Calculated properties

According to DFT-r2SCAN, CsRbPbF6 (space group P312) has a n(Cs 5p) per atom summed over filled states of 6.0, an occupied Cs 5p band center relative to the valence band maximum of -3.90 eV, a n(Rb 4p) per atom summed over filled states of 6.0, an occupied Rb 4p band center relative to the valence band maximum of -6.35 eV, a n(Pb 6s) per atom summed over filled states of 0.8 and an occupied Pb 6s band center relative to the valence band maximum of -5.36 eV.
At the DFT-r2SCAN level, Cs$_{2}$MgGeO$_{4}$ (space group Pc) shows a n(O 2p) per atom summed over filled states of 5.3 and an occupied O 2p band center relative to the valence band maximum of -1.46 eV.